First-principles data

Interstitial Ag diffusion in AgAl₃As₂Te₂ (P-4m2, tetragonal) (ion charge: 1, path: the easiest) was studied in HSE06 on a learned potential's paths, where its migration energy ΔE_m equals 0.10 eV. O and Se on each other's sites in BiOSe (I4/mmm, tetragonal) (charge: 0) was studied in r2SCAN, where its formation energy of a pair of neighbouring anti-site defects equals 2.41 eV. Within r2SCAN, the (010) surface of Mg2CdO3 (Cc) (15.1 Å film) is found to have a calculated band gap of 2.12 eV. Within r2SCAN+rVV10, a (0001)-oriented surface of RbSe₂Tb (R-3m, rhombohedral) (outermost layer half a plane of Rb, subsurface Se, from the bulk band edges) (remark: The ionisation energy lies outside the usual range, so it may be wrong; 4f levels left out) is found to have a valence band maximum below the vacuum level of 1.79 eV. P on In's site in In7AlP8 (F-43m) (site 4a at 0 0 0, in the growth that favours it most) was studied in r2SCAN+rVV10 with HSE06 band edges (remark: further charges may be stable), where its formation energy (E_F = E_g/2) equals 1.36 eV. Within r2SCAN, MgCdPu2O8 (Cmmm) is found to have a mean Mg on-site force constant of 109 N/m, a mean Cd on-site force constant of 153 N/m, a mean Pu on-site force constant of 633 N/m and a mean O on-site force constant of 162 N/m. a hexagonal Hf(10-10)/orthorhombic ScAlN₂(010) [wurtzite (10-10)] junction was studied in r2SCAN+rVV10, where its shortest distance across the interface equals 2.09 angstrom and its dipole potential step across the interface equals 2.09 eV. Within r2SCAN, Zn3(AsO4)2·4H2O (P-1) is found to have a Bader volume averaged over Zn sites of 10.0 Å³, a Bader volume averaged over H sites of 1.7 Å³, a Bader volume averaged over As sites of 7.5 Å³ and a Bader volume averaged over O sites of 15.4 Å³. Within r2SCAN, NiY₅Zn₄ (P4/mmm, tetragonal) is found to have a shortest Y–Ni distance of 2.97 angstrom and a shortest Y–Zn distance of 3.06 angstrom. Within PET-OMat-S (machine-learned potential), Fe₂SnZr (Fm-3m, cubic) (using the ZrRu₂Sn cell parameters) is found to have a compression modulus of 96 GPa. Within r2SCAN, Cd₄S₂SeTe (I-42m, tetragonal) (remark: without LO-TO splitting) is found to have a highest-frequency Γ mode without LO–TO splitting of 264 cm-1. Mo at the Sn position in amorphous SnO₂ (site-averaged) was studied in HSE06 (remark: this method failed its lab check; a learned potential made the glass), where its effective correlation energy U_eff at q = +1 equals 0.77 eV. Within G0W0+BSE, HfZr2TiO8 (P-42m) (+1% biaxial strain in the (100) plane, other dimensions held) is found to have an E_b^exc of the direct-exciton ground state of 0.622 eV, a lowest bright exciton energy of 4.750 eV and a refractive index n at 589 nm with electron-hole interaction of 2.314. Within r2SCAN, Al₄Au₃La₂Si (P-4m2, tetragonal) is found to have a La-5d N(E_F) per eV per La atom of 0.60, a La-4f N(E_F) per eV per La atom of 0.081, an Au-5d N(E_F) per eV per Au atom of 0.071, an Al-3p N(E_F) per eV per Al atom of 0.28 and a Si-3p N(E_F) per eV per Si atom of 0.19. Within r2SCAN, BeLi₂O₄Si (Pc, monoclinic) is found to have a Fröhlich coupling constant α for electrons of 1.83, a binding energy of the electron polaron of 200 meV, an electron-polaron mass m_pol of 0.81 m₀, a hole Fröhlich coupling constant of 4.78, a h⁺ polaron binding energy of 547 meV and a mean polar LO phonon energy of 106 meV. Ce₄F₁₉Li₆ (I23, cubic) was studied in r2SCAN+U, where its lithium electric field gradient (V_zz) equals 0.12 ×10²¹ V/m², its asymmetry parameter η of the Li EFG tensor equals 0.86, its modulus of the lithium nuclear quadrupole coupling e²Qq/h equals 0.119 MHz and its highest Li NQR frequency equals 0.067 MHz. Co₂Ta₃ (I4/mmm, tetragonal) was studied in MACE-MPA-0 (machine-learned potential), where its mean atomic volume equals 15.1 Å^3/atom. The 119Sn Mössbauer spectrum of CaSn(OH)2Br2 (P3m1) was studied in r2SCAN, where its Sn isomer shift relative to CaSnO₃ or SnO₂ equals 4.31 mm/s, its quadrupole splitting ΔE_Q of Sn equals -0.36 mm/s, its tin electric field gradient (V_zz) equals 4.33 ×10²¹ V/m² and its asymmetry parameter η of the Sn EFG tensor equals 0.00. Within r2SCAN+U, AgCoF₃ (C2/m, monoclinic) is found to have an electron mass parallel to the b-axis of 0.50 m₀, a conduction-band effective mass at 11° from the normal to the (001) plane of 0.58 m₀ and an electron effective mass m_e* at 11° from a of 0.74 m₀. Ho at the Hg position in CdHg₃S₄ (I-42m, tetragonal) (Wyckoff position 4d (0, 0.5, 0.25), growth conditions most favorable for the defect) was studied in r2SCAN+rVV10 with HSE06 band edges, where its E_f(q = +1, E_F = E_VBM) equals -0.03 eV and its E_f(q = 0, E_F = E_VBM) equals 0.79 eV. A (0 0 1)-oriented surface of Bi₃S₆Te (P2₁/m, monoclinic) was studied in r2SCAN+rVV10, where its surface energy per unit area equals 0.28 J/m2. Within r2SCAN+rVV10, Fr2AgAsBr6 (Fm-3m) is found to have an electron DOS mass m_de of 0.67 m₀, a N_C (300 K) of 1.4e+19 cm^-3, an energy of the next conduction band above the lowest one of 2.26 eV, a m_h of 0.38 m₀, a m*_DOS,h of 1.1 m₀ and a valence band effective density of states N_v at room temperature of 2.8e+19 cm^-3. Within r2SCAN, the 119Sn Mössbauer spectrum of Au2SnSb (P4/mmm) is found to have a Sn isomer shift relative to CaSnO₃ or SnO₂ of 2.46 mm/s, a quadrupole splitting ΔE_Q of Sn of -0.10 mm/s, a tin electric field gradient (V_zz) of 1.21 ×10²¹ V/m² and an asymmetry parameter η of the Sn EFG tensor of 0.00. CeI₂O₂Pm (P4mm, tetragonal) was studied in r2SCAN+rVV10, where its conduction-band effective mass equals 2.40 m₀.